Calculated properties

cubic Ti₂FeRh (space group Fm3̄m) by DFT-r2SCAN => conventional cell volume (16 atoms) 226.2 Å³
Ca3In2Ga (space group Cmmm) by r2SCAN+rVV10 => conventional cell volume (Z = 2) 318.3 Å³
orthorhombic HfTiMoC₂N (space group Imm2) by TM => conventional cell volume 128.7 Å³, number of atoms in the cell 12
monoclinic GeSi₃C₄ (space group Cm) by DFT-PBEsol => conventional cell volume 171.6 Å³, number of formula units Z 2, volume per atom 10.73 Å³
rhombohedral Ca₂SiCO₆ (space group R32) by SevenNet-l3i5+D3(BJ) (machine-learned potential) => conventional cell volume (hexagonal axes) 393.8 Å³, number of formula units Z 3
K5Mo4AsO16 (space group P-1) by DFT-r2SCAN => conventional cell volume (Z = 2) 843.4 Å³
monoclinic CdZn₄Te₅ (space group Cm) by DFT-PBEsol => conventional cell volume 582.9 Å³, number of formula units Z 2
ferroselite (iron diselenide) by DFT (LDA) => conventional cell volume 93.09 Å³, number of formula units Z 2, volume per atom 15.51 Å³
orthorhombic YIn₂GaN₄ (space group Pmm2) by PET-OMat-S (machine-learned potential) => conventional cell volume (Z = 1) 102.5 Å³, volume per atom 12.81 Å³
monoclinic TlFe₂Br₈ (space group C2/m) by r2SCAN+U+rVV10 => conventional cell volume (22 atoms) 714.8 Å³, volume per atom 32.49 Å³
orthorhombic Cs₂Sn₂O₃ (space group Pnma) by DFT-r2SCAN => conventional cell volume (Z = 4) 777.3 Å³
Rh2In3 (space group P-3m1) by MACE-MPA-0 (machine-learned potential) => conventional cell volume (5 atoms) 99.62 Å³, volume per atom 19.92 Å³
monoclinic YSc₆InN₈ (space group C2/m) by DFT-PBEsol => conventional cell volume (Z = 2) 377.2 Å³, volume per atom 11.79 Å³
tetragonal YScZn₆ (space group P4/mmm) by MACE-MPA-0 (machine-learned potential) => conventional cell volume 135.7 Å³, number of atoms in the cell 8
CeMoO4Cl (space group Pc) by PBE+D3 => conventional cell volume (Z = 4) 430.9 Å³
monoclinic Al₃BN₄ (space group Cm) by DFT-PBE => conventional cell volume 151.8 Å³, number of atoms in the cell 16, volume per atom 9.489 Å³
Zn2AlNS2 (space group Cmc21) by DFT-HSE06 => conventional cell volume 390.1 Å³, number of formula units Z 4
A15 Mo₃Ga by PET-OMAD-S (machine-learned potential) => conventional cell volume (8 atoms) 118.4 Å³, volume per atom 14.80 Å³
YBiO3 (space group R3c) by r2SCAN+rVV10 => conventional cell volume (hexagonal axes, 30 atoms) 465.0 Å³, volume per atom 15.50 Å³
tetragonal Pt₂Si₃ (space group P4̄c2) by DFT-r2SCAN => conventional cell volume 309.8 Å³, number of formula units Z 4
rhombohedral YRh(BO₃)₂ (space group R3̄) by DFT-r2SCAN => conventional cell volume (hexagonal axes, 30 atoms) 312.9 Å³
orthorhombic MoNi₃ (space group Pmmn) by HISS => conventional cell volume (8 atoms) 90.05 Å³, volume per atom 11.26 Å³
monoclinic LiCa₂Ge₂ (space group C2/m) by DFT-r2SCAN => conventional cell volume 458.8 Å³, number of atoms in the cell 20, volume per atom 22.94 Å³
orthorhombic germanium selenide by r2SCAN+rVV10 => conventional cell volume 187.8 Å³, number of formula units Z 4
tetragonal ScBiSe (space group P4/nmm) by DFT-PBEsol => conventional cell volume (6 atoms) 145.2 Å³
alumotantite (aluminum tantalate) by r2SCAN+rVV10 => conventional cell volume 238.8 Å³, number of atoms in the cell 24, volume per atom 9.950 Å³
rhombohedral Cd₃SSe₂ (space group R3) by Stillinger-Weber (force field) => conventional cell volume (hexagonal axes, Z = 6) 961.4 Å³
cubic La₃Tm (space group Pm3̄m) by DFT-r2SCAN => conventional cell volume 141.5 Å³, number of atoms in the cell 4
monoclinic Cu₂Co₃O₈ (space group C2/m) by DFT-r2SCAN => conventional cell volume (Z = 2) 244.1 Å³
monoclinic C₂₈H₂₂O₂S₄ (space group P2₁/c) by r2SCAN+rVV10 => conventional cell volume 1172 Å³, number of formula units Z 2, volume per atom 10.47 Å³
cubic TaPtAl (space group F4̄3m) by DFT-r2SCAN => conventional cell volume (Z = 4) 219.8 Å³, volume per atom 18.32 Å³
InBi (space group Pnnm) by r2SCAN+rVV10 => conventional cell volume 285.9 Å³, number of formula units Z 4